Formula; Space group; Method; Result
YTi3N4; Pm-3m; PET-OMat-S (machine-learned potential); unit cell volume (Z = 1) 87.26 Å³
BaSrY2O5; Cm; r2SCAN; "unit cell volume 302.0 Å³; number of atoms in the cell 18"